First-principles data

r2SCAN run on MgYAu2 [P4/mmm] finished: unit-cell volume = 81.53 Å³, number of formula units Z = 1, volume per atom = 20.38 Å³
r2SCAN run on ordered Sc2Sn0.125Si1.875O7 [R-3m] finished: unit-cell volume (hexagonal axes, 264 atoms) = 2447 Å³, volume per atom = 9.270 Å³
PBE run on TaNb2N3 (tantalum niobium nitride) [R32] finished: unit-cell volume (hexagonal axes, Z = 3) = 196.9 Å³
r2SCAN run on BrCs4N [P-43m] finished: unit-cell volume (Z = 1) = 415.3 Å³
PBEsol run on NbTiO4 (niobium titanium oxide) [P4/mmm] finished: unit-cell volume (6 atoms) = 57.80 Å³
r²SCAN+U run on Na2Fe4CrV5O16 [C2221] finished: unit-cell volume = 1201 Å³, number of formula units Z = 4, volume per atom = 10.72 Å³
r²SCAN+rVV10 run on ordered Cd0.6Mg0.4Se0.2Te0.8 [I-4m2] finished: unit-cell volume = 649.9 Å³, number of atoms in the cell = 20, volume per atom = 32.49 Å³
HSE03+SOC run on AlInF4 (aluminum indium fluoride) [C2/c] finished: unit-cell volume = 333.9 Å³, number of formula units Z = 4